Calculated properties

1. Mn$_3$Co$_7$ (space group P4/mmm): PET-OMat-S (machine-learned potential) (remark: not the ground state) unit cell volume 107.7 Å³, number of formula units Z 1, volume per atom 10.77 Å³
2. TlMgScCl$_6$ (space group P312): vdW-DF2 unit cell volume (Z = 1) 266.5 Å³, volume per atom 29.61 Å³